Computed values

K2C3O7 [P1] by r²SCAN -> net magnetic moment 0.00 μB per formula unit
PtSeTe [P2₁, monoclinic] by r²SCAN+D3 -> net magnetic moment 0.00 μB per formula unit
K₂Mn₃(SO₄)₃(OH)₂·2H₂O [Cmc2₁, orthorhombic] by r²SCAN+U -> net magnetic moment 5.00 μB per formula unit
MgN₃Ti₂ [Fddd, orthorhombic] by r²SCAN -> net magnetic moment 0.00 μB per formula unit
Al₂Mn₃Th [Cmmm, orthorhombic] by r²SCAN -> net magnetic moment 3.43 μB per formula unit
Ag₃BiTe₄ [C2/m, monoclinic] by r²SCAN+rVV10 -> net magnetic moment 0.00 μB per formula unit
Ca₆F₁₆GdNa [P6̄m2, hexagonal] by r²SCAN0 (remark: the magnetic order is undecided) -> net magnetic moment 7.00 μB per formula unit
Co₄Cu₃Ge₂ [P3̄m1, trigonal] by MS0 (remark: another spin order may be lower) -> net magnetic moment 4.73 μB per formula unit